Simulation summary

Q: What does r²SCAN give for PdPtAgB (R3m)?
A: The Im ε_inter at ħω = 0.5 eV is 31, the Im ε_inter at ħω = 0.75 eV is 35, the Im ε_inter at ħω = 1 eV is 20, the Im ε_inter at ħω = 1.25 eV is 24, the Im ε_inter at ħω = 1.5 eV is 22 and the Im ε_inter at ħω = 2 eV is 17.

Q: What does r²SCAN+rVV10 and r²SCAN give for Bi2O2(TeO3) (Aem2)?
A: The maximum e33 over all directions is 0.60 C m⁻², the maximum longitudinal piezoelectric strain coefficient is 10.7 pC/N, the max. piezo charge constant d (shear mode) is 25.5 pC/N, the magnitude of the hydrostatic piezoelectric coefficient dh is 0.7 pC/N, the max. longitudinal piezo voltage constant g is 55.4 mV m/N and the largest electromechanical coupling k_t² is 2.3 %.

Task: estimate the r²SCAN result for Ba4In2N (I41/amd).
Answer: volume 34.6 A^3/atom

Task: estimate the r²SCAN+rVV10 result for C5H16NO5P (P-1).
Answer: elastic constant C24 2.1 GPa, elastic constant C25 0.2 GPa, elastic constant C26 -5.8 GPa, elastic constant C34 2.5 GPa, elastic constant C35 0.8 GPa and elastic constant C36 -1.6 GPa

Q: What does r²SCAN give for TaMnSi2 (Immm)?
A: The magnetization M is 0.00 μB per atom.

Q: What does a model fitted to full electron-phonon transport (PBEsol, on bands fitted to HSE06's, with spin-orbit coupling) give for BeZnSi2As4 (I-4)?
A: The optimized power factor S²σ for electron doping (directional mean, model calibrated on full matrix elements) is 46 μW/(cm K²).

Task: estimate the r²SCAN result for MgNiZn4 (Pmma).
Answer: reflectivity at 450 nm 67 %, reflectivity at 550 nm 64 %, reflectivity at 633 nm 59 % and reflectivity at 650 nm 60 %

Q: What does r²SCAN give for the (110) surface of Ga3AlP4 (P-43m) (ending in Ga2P2 over GaAlP2, from the bulk band edges)?
A: The surface ionisation energy is 5.68 eV.

Task: estimate the r²SCAN+rVV10 result for NdSmBr3 (C2/m).
Answer: volume 31.4 A^3/atom

Q: What does r²SCAN give for Rb3TlO3 (C2/m)?
A: The electron band mass is 0.49 mₑ.

Task: estimate the r²SCAN result for Ca3Zn9Ge2 (Immm).
Answer: absorption cross section per particle volume (C_abs/V) for a small sphere immersed in water, 400 to 700 nm 15 μm²/μm³ and absorption cross section per particle volume (C_abs/V) for a small sphere immersed in water, 700 to 1350 nm 3.9 μm²/μm³

Task: estimate the r²SCAN+rVV10 result for a self-trapped hole in Nb2OF8 (P2/c).
Answer: trapping energy E_trap 1.63 eV, height of the level above the top of the valence band 4.39 eV and structural distortion energy ΔE_dist 2.76 eV

Task: estimate the r²SCAN result for Mn2RhIr6 (C2/m).
Answer: shear modulus 164 GPa, modulus of elasticity in tension 411 GPa, Poisson's ratio (μ) 0.25, D_calc 18 g cm⁻³, bulk modulus under hydrostatic loading 274 GPa and universal anisotropic index 0.30

Task: estimate the r²SCAN result for Na2(OH)I (P21/m).
Answer: mean atoms-in-molecules (AIM) basin volume for Na 9.6 Å3, mean atoms-in-molecules (AIM) basin volume for O 21.1 Å3, mean atoms-in-molecules (AIM) basin volume for H 3.0 Å3 and mean atoms-in-molecules (AIM) basin volume for I 53.2 Å3

Q: What does r²SCAN give for a (10-11) slab of Ba3Ga2Al3 (P63/mmc) (Al-terminated, with Ba beneath and, on the other side, Ba-terminated, with Ga beneath)?
A: The surface energy averaged over both terminations is 0.64 J/m2 and the mean surface stress (fxx + fyy)/2 (tension positive) is 0.2 N/m.

Task: estimate the r²SCAN result for CaEu2OsO6 (P21/c).
Answer: volume 13.3 A^3/atom

Q: What does r²SCAN give for HfNi11P (C2/m)?
A: The density of states at the Fermi level with spin-orbit coupling is 1.02 per eV per atom and the cohesive energy with SOC is 4.81 eV per atom.

Q: What does r²SCAN with HSE06 band edges give for O vacancy in Mg2CdZnO4 (I-42m) (remark: further charges may be stable)?
A: The zero-phonon line energy E_ZPL for capture of a hole by the defect with charge +1 is 1.53 eV, the Franck–Condon shift for hole capture at charge +1 is 0.94 eV, the mean phonon energy ħω for hole capture at q = +1 is 33 meV, the Huang–Rhys factor S (lower bound, hole capture, q = +1) is 28.2, the ΔEb (classical, nonradiative hole capture, q = +1) is 0.09 eV and the emission peak energy for radiative hole capture in charge state +1 is 0.59 eV.

Q: What does r²SCAN with HSE06 band edges give for the point defect Au_Hf in baddeleyite-type hafnium dioxide?
A: The number of unpaired electrons per defect of charge +1 is 0.00, the number of unpaired electrons per defect of charge -1 is 0.00, the number of unpaired electrons per defect of charge -2 is 1 and the number of unpaired electrons per defect of charge -3 is 0.00.

Task: estimate the r²SCAN result for BaPt2Si2 (C2/c).
Answer: bare intraband plasma frequency ħω_p 2.82 eV, minimum unscreened ħω_p over polarizations 2.38 eV, lowest plasmon energy 12.97 eV, solar-weighted absorptance of an optically thick sample 52 %, visible transmittance T_vis at a film thickness of 10 nm 33 % and hyperbolic bandwidth 0.00 eV

Q: What does r²SCAN give for Ag7ScF12 (R-3) (remark: without LO-TO splitting)?
A: The highest optical phonon frequency at Γ is 493 1/cm.

Task: estimate the r²SCAN+rVV10 result for Mn(SeO4)2 (C2/m) (at 300 K).
Answer: third-order force as a percentage of the second-order force for classical thermal displacements 16

Q: What does PBEsol give for Cu3VS3Se (R3m) (+0.75% uniaxial deformation along [11-20])?
A: The static dielectric constant is 8.3.

Task: estimate the r²SCAN+rVV10 result for K2CeSb2S6 (C2/m).
Answer: energy above the convex hull 59 meV atom⁻¹, crystal binding energy relative to isolated atoms 3.89 eV per atom, D_calc 3.51 g cm⁻³ and SOC-corrected formation energy -1.138 eV per atom

Task: estimate the PBEsol+DMFT result for Pd2AuSn (Fm-3m).
Answer: largest long-lived d-shell local moment in the paramagnetic state 0.002 Bohr magnetons, largest instantaneous d-shell moment m_inst 0.671 Bohr magnetons and ratio of the quasiparticle effective mass to the band mass 1.017

Q: What does r²SCAN give for NiP (nickel monophosphide) (Pbca)?
A: The Ni-projected ⟨ωph⟩ is 206 1/cm and the P-projected ⟨ωph⟩ is 302 1/cm.

Q: What does r²SCAN give for Fe3Ir (R-3m)?
A: The EFG tensor eigenvalue Vzz for Fe is 2.09 ×10²¹ V/m².

Task: estimate the r²SCAN result for NiRh2S4 (Imma).
Answer: absorption cross section per particle volume (C_abs/V) for a small sphere immersed in water, 400 to 700 nm 18 μm²/μm³ and absorption cross section per particle volume (C_abs/V) for a small sphere immersed in water, 700 to 1350 nm 6.5 μm²/μm³

Q: What does r²SCAN give for MgBeZn2Te4 (R3m)?
A: The volume is 28.3 A^3/atom.

Q: What does r²SCAN+rVV10 with HSE06 band edges give for tungsten mononitride (0001) (P-6m2)/hexaindium heptasulfide (001) (P21/m) (remark: this method failed a lab check: a barrier's change between two metals on one substrate)?
A: The Schottky barrier Φn is 0.29 eV and the Schottky barrier Φp is 0.41 eV.

Q: What does HISS give for a (0 0 1) slab of K2MgH3F (Immm) (film 13.3 angstroms in thickness)?
A: The conduction band minimum below the vacuum level is 0.50 eV.

Q: What does r²SCAN give for LaRhPb (P-62m)?
A: The lead 6s occupation number per atom is 1.5, the occupied Pb 6s band center relative to the Fermi level is -8.80 eV, the lead 6p occupation number per atom is 2.6 and the occupied Pb 6p band center relative to the Fermi level is -2.40 eV.